DFT results

With r2SCAN, we obtain for RuY2Zn in P4/mmm a G of 37.8 GPa, a modulus of elasticity of 98.5 GPa, a Poisson ratio of 0.30, a mass per unit volume of 6.75 g/cm^3, a B of 81.6 GPa and a universal elastic anisotropy index of 0.12.

Calculations on MoSe2Te2W in P-6m2 with r²SCAN+rVV10 yield a one-dimensional rms displacement of W atoms at 0 K of 0.028 Å, a one-dimensional rms displacement of Mo atoms at 0 K of 0.033 Å, a one-dimensional rms displacement of Te atoms at 0 K of 0.034 Å and a one-dimensional rms displacement of Se atoms at 0 K of 0.037 Å.